Simulation summary

crystal; space group; functional; remark; result
double perovskite Ba2YBiO6; -; r²SCAN; has imaginary modes; "largest imaginary phonon frequency -103 cm⁻¹; frequency of the highest phonon mode 719 cm⁻¹"
BaSr2SnS4; Imma; r2SCAN+rVV10; has imaginary modes; "largest imaginary phonon frequency -74 cm⁻¹; frequency of the highest phonon mode 279 cm⁻¹; frequency of the highest longitudinal optical (LO) mode at the Γ point 279 cm⁻¹"
cubic zirconium pyrophosphate; Pa-3; r²SCAN; has imaginary modes; "largest imaginary phonon frequency -83 cm⁻¹; frequency of the highest phonon mode 1287 cm⁻¹"